Computed values

formula  symmetry  theory  result  measured
BaSn$_2$IF$_5$  Pmma  DFT-HSE06  optical dielectric constant 3.87; refractive index (RI) 1.97; optical birefringence 0.229; reflectance in the transparent region below the gap 0.106; electronic polarizability 21.6 Å³ per formula unit  -
CdAlBiTe  R3m  DFT-HSE06  optical dielectric constant 10.96; lowest zone-center optical phonon frequency 34 1/cm; maximum zone-center phonon frequency with LO-TO splitting 313 1/cm  -
LaYIrO6  P-31c  r²SCAN and HSE06  optical dielectric constant 5.21; refractive index (RI) 2.28; optical birefringence 0.148; reflectance in the transparent region below the gap 0.153; electronic polarizability 18.5 Å³ per formula unit; highest infrared-active longitudinal optical mode frequency 706 1/cm  -
Zn3Mn9O16  P-4m2  r²SCAN+U and HSE06  optical dielectric constant 4.58; phonon contribution to the static permittivity 6.20; refractive index (RI) 2.14; optical birefringence 0.261; reflectance in the transparent region below the gap 0.132; electronic polarizability 39.9 Å³ per formula unit  -
Ga$_2$S$_3$  I4$_1$md  r²SCAN and r²SCAN+rVV10  optical dielectric constant 4.69; phonon contribution to the static permittivity 2.57; refractive index (RI) 2.17; optical birefringence 0.045; reflectance in the transparent region below the gap 0.136; electronic polarizability 15.7 Å³ per formula unit  Ga2S3 (β, monoclinic, Cc): size of the birefringence 0.0239 (single crystal); Ga2S3 (γ, F-43m): electronic permittivity 5.8 (298 K, infrared reflectivity)
GaP  P4$_2$/mnm  DFT-HSE06  optical dielectric constant 8.40; refractive index (RI) 2.90; optical birefringence 0.076; reflectance in the transparent region below the gap 0.237; electronic polarizability 7.26 Å³ per formula unit  GaP (zincblende, F-43m): electronic permittivity 9.11 (300 K, derived from refractive index data), refractive index 3.32 (at 299792 nm, at 1 THz)
Ba$_3$MgSi$_2$O$_8$  P$\bar{3}$  DFT-r2SCAN  optical dielectric constant 3.28; phonon contribution to the static permittivity 15.9; refractive index (RI) 1.81; optical birefringence 0.018; reflectance in the transparent region below the gap 0.083; electronic polarizability 20.5 Å³ per formula unit  -
Y$_2$Zr$_2$O$_5$Se$_2$  I4/mmm  DFT-r2SCAN  optical dielectric constant 5.40; phonon contribution to the static permittivity 12.0; refractive index (RI) 2.32; optical birefringence 0.079; reflectance in the transparent region below the gap 0.159; electronic polarizability 27.2 Å³ per formula unit  -